Computed values

crystal	space group	method	result
Sc₃MgIn	I4mm	r2SCAN+rVV10	volume of the conventional unit cell (Z = 2) 230.0 Å³; volume per atom 23.00 Å³
Hg₅S₄Te	I4̄	r2SCAN meta-GGA	volume of the conventional unit cell 556.0 Å³; number of formula units Z 2; volume per atom 27.80 Å³